Computed values

rhombohedral N$_8$Ti$_3$Y$_5$ in R$\bar{3}$m, no. 166
functional: r²SCAN
magnetic moment: 0.00 μB/formula unit

orthorhombic BaO$_5$RhSr$_2$ in Immm, no. 71
functional: GGA-PBEsol
magnetic moment: 0.00 μB/formula unit

FeCrTeO6 in P42nm
functional: r²SCAN
magnetic moment: 2.00 μB/formula unit

trigonal C$_3$In$_{11}$N$_{15}$ in P31m, no. 157
functional: r²SCAN
magnetic moment: 0.00 μB/formula unit

trigonal FeS$_2$Ti in P$\bar{3}$m1, no. 164
functional: r2SCAN+rVV10
magnetic moment: 2.23 μB/formula unit

monoclinic gallium orthovanadate (GaVO$_4$) in C2/m, no. 12
functional: r2SCAN+U
magnetic moment: 0.00 μB/formula unit

monoclinic IrKO$_8$V$_2$ in C2/m, no. 12
functional: r²SCAN
magnetic moment: 2.00 μB/formula unit

Al3O3N in R-3m
functional: HSE
magnetic moment: 0.00 μB/formula unit

cubic gadolinium monobismuthide (GdBi) in Fm$\bar{3}$m, no. 225
functional: GGA-PBEsol
remark: other calculations of this phase find no net moment
magnetic moment: 6.99 μB/formula unit

orthorhombic C$_2$Sc$_4$Se in Cmcm, no. 63
functional: r²SCAN
magnetic moment: 0.00 μB/formula unit

monoclinic boron trisulfide (B$_2$S$_3$) in Cc, no. 9
functional: r²SCAN
magnetic moment: 0.00 μB/formula unit

ZnRuF7 in Imma
functional: r2SCAN+rVV10
magnetic moment: 0.00 μB/formula unit

rhombohedral As$_4$I$_2$Te$_5$ in R$\bar{3}$m, no. 166
functional: r2SCAN+D4
magnetic moment: 0.00 μB/formula unit

cubic AlF$_4$In in F$\bar{4}$3m, no. 216
functional: GGA-PBE
magnetic moment: 0.00 μB/formula unit

monoclinic CO$_5$Sc$_5$ in C2/m, no. 12
functional: r²SCAN
magnetic moment: 0.00 μB/formula unit

ReAlSi in P4/nmm
functional: r²SCAN
magnetic moment: 0.00 μB/formula unit